DFT results

crystal  symmetry  case  functional  solution energy of Ga [eV]  solution energy of Ga at the solubility limit [eV]  V(cell with one Ga solute) − V(pristine cell) [Å³]
CoV5  Cmmm  dilute limit of Ga doping  r²SCAN  -0.74  0.44  5.2